Computed values

1. In1 Ti2 V1 (space group P4/mmm): r²SCAN shear modulus 46 GPa
2. ordered Mg0.5Cd2.5As2 (space group Pbca): r2SCAN+rVV10 shear modulus 22 GPa, modulus of elasticity 58 GPa
3. C2 Nb2 Ta1 (space group R-3m): r²SCAN shear modulus 148 GPa, modulus of elasticity 373 GPa, Poisson's ratio ν 0.26, mass density 10.1 g/cm³, bulk modulus 264 GPa, universal anisotropy index A^U 0.45
4. Er2 Ge1 S1 (space group I41/amd): r²SCAN shear modulus 59 GPa, modulus of elasticity 143 GPa
5. C1 Ca1 Cs1 F1 O3 (space group P-62m): r²SCAN shear modulus 28 GPa, modulus of elasticity 72 GPa
6. ordered Mg0.5Hg0.5F2 (space group P21/c): r²SCAN shear modulus 31 GPa, modulus of elasticity 83 GPa
7. Hf3 Ru4 Sc1 (space group Pmmm): r²SCAN shear modulus 101 GPa, modulus of elasticity 260 GPa, Poisson's ratio ν 0.28, mass density 12.2 g/cm³, bulk modulus 197 GPa, universal anisotropy index A^U 0.35
8. C2H9N5O7 (space group P-1): r2SCAN+rVV10 shear modulus 10.6 GPa, modulus of elasticity 28.3 GPa, Poisson's ratio ν 0.34, mass density 1.91 g/cm³, bulk modulus 27.4 GPa, universal anisotropy index A^U 1.9
9. Au1 Br3 Rb1 (space group C2/m): r2SCAN+rVV10 shear modulus 5.9 GPa, modulus of elasticity 16.1 GPa, Poisson's ratio ν 0.35, mass density 5.35 g/cm³, bulk modulus 17.8 GPa, universal anisotropy index A^U 4.1
10. Ge1 Sb4 Te4 (space group P-3m1): r2SCAN+D4 shear modulus 23 GPa, modulus of elasticity 57 GPa
11. Al1 Pd6 Ta1 (space group P4/mmm): r²SCAN shear modulus 92.8 GPa, modulus of elasticity 241 GPa, Poisson's ratio ν 0.30, mass density 11.8 g/cm³, bulk modulus 202 GPa, universal anisotropy index A^U 0.35
12. Ca2RhTiO6 (space group P21/c): r²SCAN shear modulus 87.5 GPa, modulus of elasticity 228 GPa, Poisson's ratio ν 0.30, mass density 4.85 g/cm³, bulk modulus 191 GPa, universal anisotropy index A^U 0.13
13. Ba4Ti11O26 (space group P1): r²SCAN shear modulus 62.3 GPa, modulus of elasticity 161 GPa, Poisson's ratio ν 0.29, mass density 4.64 g/cm³, bulk modulus 122 GPa, universal anisotropy index A^U 0.62
14. C6H4PbS2 (space group P21/c): r2SCAN+rVV10 shear modulus 9.3 GPa, modulus of elasticity 25.3 GPa, Poisson's ratio ν 0.36, mass density 3.45 g/cm³, bulk modulus 26.8 GPa, universal anisotropy index A^U 3.5
15. Ca1 La2 Zn1 (space group P4/mmm): r²SCAN shear modulus 15.9 GPa, modulus of elasticity 39.2 GPa, Poisson's ratio ν 0.23, mass density 4.68 g/cm³, bulk modulus 22.9 GPa, universal anisotropy index A^U 1.0
16. Mg6 Ni5 Rh1 (space group Cmmm): r²SCAN shear modulus 52.3 GPa, modulus of elasticity 134 GPa, Poisson's ratio ν 0.28, mass density 5.42 g/cm³, bulk modulus 102 GPa
17. Ga2 La1 Y1 Zn2 (space group P-3m1): r²SCAN shear modulus 53.9 GPa, modulus of elasticity 130 GPa, Poisson's ratio ν 0.21, mass density 6.36 g/cm³, bulk modulus 71.8 GPa, universal anisotropy index A^U 0.42
18. YCuGa2 (space group Cmmm): r²SCAN shear modulus 53.6 GPa, modulus of elasticity 135 GPa, Poisson's ratio ν 0.26, mass density 6.63 g/cm³, bulk modulus 94.0 GPa, universal anisotropy index A^U 0.45
19. O16 Sr2 Zr7 (space group R-3): r²SCAN shear modulus 92.2 GPa, modulus of elasticity 237 GPa, Poisson's ratio ν 0.29, mass density 5.57 g/cm³, bulk modulus 187 GPa, universal anisotropy index A^U 0.14
20. Ca1 Ga1 Ge1 Pd2 (space group P4/nmm): r²SCAN shear modulus 23.1 GPa, modulus of elasticity 64.3 GPa, Poisson's ratio ν 0.39, mass density 7.01 g/cm³, bulk modulus 94.8 GPa, universal anisotropy index A^U 0.97
21. Ag1 Mg1 Zn4 (space group F-43m): r²SCAN shear modulus 45.6 GPa, modulus of elasticity 117 GPa, Poisson's ratio ν 0.28, mass density 7.08 g/cm³, bulk modulus 88.3 GPa, universal anisotropy index A^U 0.29
22. Al2 Ga1 P3 (space group Cc): r²SCAN shear modulus 53 GPa, modulus of elasticity 134 GPa
23. C16H18CuO10 (space group P-1): r2SCAN+rVV10 shear modulus 7.7 GPa, modulus of elasticity 20.4 GPa, Poisson's ratio ν 0.32, mass density 1.77 g/cm³, bulk modulus 14.5 GPa, universal anisotropy index A^U 7.5
24. Ga1 P1 Sr1 (space group Pnma): r²SCAN shear modulus 33.7 GPa, modulus of elasticity 82.8 GPa, Poisson's ratio ν 0.23, mass density 4.29 g/cm³, bulk modulus 50.7 GPa, universal anisotropy index A^U 0.10
25. B1 Zr1 (space group Cmcm): PBEsol shear modulus 130 GPa, modulus of elasticity 314 GPa
26. CaMg2Ga2N4 (space group Cm): r²SCAN shear modulus 69.6 GPa, modulus of elasticity 177 GPa, Poisson's ratio ν 0.27, mass density 4.20 g/cm³, bulk modulus 129 GPa, universal anisotropy index A^U 0.50
27. Mn1 Rh1 S4 Ti1 (space group Cm): r²SCAN shear modulus 39.7 GPa, modulus of elasticity 102 GPa, Poisson's ratio ν 0.28, mass density 4.60 g/cm³, bulk modulus 77.8 GPa, universal anisotropy index A^U 0.34
28. Cu1 Y1 Zn2 (space group Cmcm): r²SCAN shear modulus 33.5 GPa, modulus of elasticity 89.2 GPa, Poisson's ratio ν 0.33, mass density 6.82 g/cm³, bulk modulus 87.7 GPa, universal anisotropy index A^U 1.1
29. SrSnS3 (space group Pnma): r²SCAN shear modulus 29.7 GPa, modulus of elasticity 75.8 GPa, Poisson's ratio ν 0.28, mass density 4.37 g/cm³, bulk modulus 55.3 GPa, universal anisotropy index A^U 0.78
30. CaScO(BO3) (space group Pnma): r²SCAN shear modulus 55.1 GPa, modulus of elasticity 144 GPa, Poisson's ratio ν 0.30, mass density 3.29 g/cm³, bulk modulus 120 GPa, universal anisotropy index A^U 0.82
31. K2HgCl4·H2O (space group Pbam): r²SCAN shear modulus 8.5 GPa, modulus of elasticity 22.1 GPa, Poisson's ratio ν 0.30, mass density 3.41 g/cm³, bulk modulus 18.1 GPa, universal anisotropy index A^U 0.14
32. Cd15 Hg16 O16 Re1 Se16 (space group P1): r²SCAN shear modulus 12 GPa, modulus of elasticity 32 GPa